First-principles data

α-NiS [P63/mmc] (double counting: fixed, kelvin: 600) was studied in PBEsol+DMFT at 600 K with a fixed double counting, paramagnetic, where its correlation-induced mass enhancement calculated with DMFT equals 1.6, its Sommerfeld constant per formula unit calculated within DMFT equals 4.7 mJ/(mol K²), its largest long-lived local moment along one axis in paramagnetic DMFT equals 0.2 μB and its largest DMFT instantaneous on-site magnetic moment (z component) equals 1.11 μB. As measured, NiS (nickel arsenide structure, P63/mmc) has a Sommerfeld coefficient of 7.12 mJ/(mol K²) (metallic phase stabilised by non-stoichiometry). N4ThTi2 [Pbcn] was studied in PET-MAD, harmonic, at constant volume, on a structure that the potential relaxed and DFT didn't, where its harmonic vibrational heat capacity at T = 298 K using a machine-learning force field (MLFF) equals 130.9 J/(mol K). Within DFT (PBEsol), B2 OsZr is found to have an orientation-averaged linear thermal expansion coefficient αL(300 K) of 5.631 ppm/°C, a Grüneisen coefficient at a temperature of 300 K of 1.678, an isobaric heat capacity Cp at T = 300 K of 47.80 J/(mol K) and an entropy S at T = 298.15 K of 65.38 J/(mol K). rock-salt HoN was studied in PBEsol, harmonic, where its PBEsol first phonon gap edge ratio (upper/lower, 1 if gapless) equals 1, its PBEsol zero-point energy equals 51.0 meV atom⁻¹ and its vibrational entropy at 298 K (PBEsol) equals 49.0 J/(mol K). Bi2HgPb2Te5 [P-3m1] was studied in r2SCAN+rVV10, harmonic, at constant volume, where its harmonic vibrational heat capacity at 298 K calculated with r2SCAN equals 247 J/(mol K). rock-salt LaSe was studied in DFT (PBEsol), where its orientation-averaged linear thermal expansion coefficient αL(300 K) equals 10.31 ppm/°C, its Grüneisen coefficient at a temperature of 300 K equals 1.619, its isobaric heat capacity Cp at T = 300 K equals 49.78 J/(mol K) and its entropy S at T = 298.15 K equals 80.18 J/(mol K). Measurements on it find a heat capacity of 11.757 cal/(mol K) (298 K) and a standard entropy of 19.4 cal/(mol K) (298 K). Within PET-OMAD-S (machine-learned potential), CuAu-ordered Ga2PAs [P-4m2] is found to have an entropy S at T = 298.15 K of 122.00 J/(mol K). Ca4PtO6 [R-3c] (element: Ca) was studied in r2SCAN, harmonic, at constant volume, where its harmonic vibrational heat capacity at 298 K calculated with r2SCAN equals 222 J/(mol K). GdTa3H8 [Pm-3m] (element: H) was studied in a learned potential, harmonic, on a structure that the potential relaxed and DFT didn't, where its edge ratio ν_high/ν_low of the lowest-lying vibrational band gap predicted by an ML potential (1 for a gapless spectrum) equals 5.63, its zero-point energy from a machine-learned potential equals 160.9 meV atom⁻¹, its vibrational entropy at 298 K from a machine-learning potential equals 170 J/(mol K), its H phonon band center (MLIP) equals 1238 cm⁻¹ and its 1D u_rms (H, 298 K, ML potential) equals 0.132 Å. Within PBEsol, harmonic, As2Pa [P4/nmm] is found to have a PBEsol first phonon gap edge ratio (upper/lower, 1 if gapless) of 1, a PBEsol zero-point energy of 26.1 meV atom⁻¹, a vibrational entropy at 298 K (PBEsol) of 110.4 J/(mol K) and an isochoric heat capacity at T = 298 K from harmonic lattice dynamics (DFT-PBEsol) of 71.7 J/(mol K). Within DFT-LDA, Ba2SeS [P4/mmm] is found to have an orientation-averaged linear thermal expansion coefficient αL(300 K) of 12.38 ppm/°C, a Grüneisen coefficient at a temperature of 300 K of 1.421, an isobaric heat capacity Cp at T = 300 K of 98.48 J/(mol K) and an entropy S at T = 298.15 K of 167.80 J/(mol K). CoRuSi2 [P4/mmm] was studied in DFT (PBEsol), where its entropy S at T = 298.15 K equals 102.80 J/(mol K). Within DFT (PBEsol), Cr3Mo [Fm-3m] is found to have an orientation-averaged linear thermal expansion coefficient αL(300 K) of 6.169 ppm/°C, a Grüneisen coefficient at a temperature of 300 K of 1.655, an isobaric heat capacity Cp at T = 300 K of 92.08 J/(mol K) and an entropy S at T = 298.15 K of 97.12 J/(mol K). Within a learned potential, harmonic, on a structure that the potential relaxed and DFT didn't, β-HPd is found to have an edge ratio ν_high/ν_low of the lowest-lying vibrational band gap predicted by an ML potential (1 for a gapless spectrum) of 1, a zero-point energy from a machine-learned potential of 44.7 meV atom⁻¹ and a vibrational entropy at 298 K from a machine-learning potential of 55.4 J/(mol K). Within DFT (PBEsol), MgCu2-type Al2La is found to have a lowest Γ-point phonon frequency excluding acoustic modes (imaginary reported as negative) of 106.9 cm⁻¹, an orientation-averaged linear thermal expansion coefficient αL(300 K) of 11.44 ppm/°C, a Grüneisen coefficient at a temperature of 300 K of 1.364, an isobaric heat capacity Cp at T = 300 K of 72.15 J/(mol K) and an entropy S at T = 298.15 K of 97.02 J/(mol K). Experimentally, it has a heat capacity of 73.71 J/(mol K) (298 K) and a standard entropy of 98.76 J/(mol K) (298 K). RuSiV [F-43m] was studied in PET-OMAD-S (machine-learned potential), where its lowest Γ-point phonon frequency excluding acoustic modes (imaginary reported as negative) equals 232.7 cm⁻¹, its orientation-averaged linear thermal expansion coefficient αL(300 K) equals 8.152 ppm/°C, its Grüneisen coefficient at a temperature of 300 K equals 1.977, its isobaric heat capacity Cp at T = 300 K equals 68.73 J/(mol K) and its entropy S at T = 298.15 K equals 82.23 J/(mol K).